Computed values

WC run on CdZn₃O₄ (Cm) finished: cell volume V = 205.0 Å³, number of formula units Z = 2
r2SCAN+rVV10 run on Td-WTe₂ finished: cell volume V (Z = 4) = 316.0 Å³
DFT-LDA run on Y₂C (R3̄m) finished: cell volume V (hexagonal axes) = 194.5 Å³, number of formula units Z = 3
rev-vdW-DF2 run on BSb (Fmm2) finished: cell volume V (Z = 4) = 188.4 Å³, volume per atom = 23.55 Å³
DFT (r2SCAN) run on epsilon-Ag₃Sn finished: cell volume V = 150.6 Å³, number of formula units Z = 2
DFT (r2SCAN) run on Sr₃Rh₄Al₁₂ (P6₃/mmc) finished: cell volume V = 670.3 Å³, number of atoms in the cell = 38, volume per atom = 17.64 Å³
DFT (r2SCAN) run on Fe₃Sn₄ (C2/m) finished: cell volume V = 266.7 Å³, number of atoms in the cell = 14
DFT (PBEsol) run on CoCu (R3̄m) finished: cell volume V (hexagonal axes) = 65.25 Å³, number of formula units Z = 3
DFT (r2SCAN) run on MnPd₅Ge (P4/mmm) finished: cell volume V (Z = 1) = 108.5 Å³
DFT (r2SCAN) run on HfZrO₄ (I4₁/amd) finished: cell volume V (24 atoms) = 259.5 Å³
AM05 run on LaPtPO (P4/nmm) finished: cell volume V = 140.5 Å³, number of formula units Z = 2
DFT (PBEsol) run on MgTiPd₄ (Cmmm) finished: cell volume V = 179.7 Å³, number of atoms in the cell = 12
DFT (r2SCAN) run on Mo₂Sn₃Si (Fmm2) finished: cell volume V (24 atoms) = 466.4 Å³, volume per atom = 19.43 Å³
DFT (r2SCAN) run on CaB₂C₆ (Fmm2) finished: cell volume V (Z = 4) = 410.4 Å³
r2SCAN+rVV10 run on NaPbIO₆ (P4₂nm) finished: cell volume V (Z = 2) = 226.8 Å³
DFT (r2SCAN) run on GdInO3 (P63cm) finished: cell volume V (30 atoms) = 432.0 Å³, volume per atom = 14.40 Å³
DFT (PBEsol) run on KCu₂NbS₄ (Ama2) finished: cell volume V (Z = 4) = 726.3 Å³, volume per atom = 22.70 Å³
r2SCAN+rVV10 run on AgCl (Pm-3m) finished: cell volume V (Z = 1) = 38.16 Å³
DFT (r2SCAN) run on Ni₂AlSi (P6₃/mmc) finished: cell volume V = 95.92 Å³, number of atoms in the cell = 8
r2SCAN+D3(BJ) run on BiSb₃SSeTe₄ (Cm) finished: cell volume V (20 atoms) = 612.8 Å³
MACE-MPA-0 (machine-learned potential) run on CoRuAg₃Cu₃ (P2/m) finished: cell volume V = 232.1 Å³, number of atoms in the cell = 16
DFT (PBEsol) run on Na₃Ag₃Sb₂ (R3̄m) finished: cell volume V (hexagonal axes) = 599.7 Å³, number of formula units Z = 3
MACE-MPA-0 (machine-learned potential) run on Cr₆SnSi (Pm3̄) finished: cell volume V = 99.46 Å³, number of atoms in the cell = 8
DFT (r2SCAN) run on Mg3Pt6Ga2Pb (I4/mmm) finished: cell volume V (Z = 4) = 807.8 Å³
DFT-LDA run on LuAu₂ (I4/mmm) finished: cell volume V = 113.0 Å³, number of atoms in the cell = 6, volume per atom = 18.83 Å³
r2SCAN+rVV10 run on Al₂SbAs (Pmn2₁) finished: cell volume V = 413.0 Å³, number of atoms in the cell = 16
revPBE+D3(BJ) run on 1T-SnSe2 (P-3m1) finished: cell volume V (Z = 1) = 74.09 Å³
SCAN run on rock-salt ScS finished: cell volume V (Z = 4) = 141.3 Å³, volume per atom = 17.67 Å³
MACE-MPA-0 (machine-learned potential) run on white tin (Sn) finished: cell volume V = 113.7 Å³, number of atoms in the cell = 4
DFT (PBEsol) run on Ga2SSe2 (Cm) finished: cell volume V (Z = 2) = 233.2 Å³
DFT (r2SCAN) run on Ac₄Be₃O₉ (R3) finished: cell volume V (hexagonal axes, 48 atoms) = 674.4 Å³
rev-vdW-DF2 run on Cs₂Pd₃Se₄ (Fmmm) finished: cell volume V (Z = 4) = 1039 Å³, volume per atom = 28.87 Å³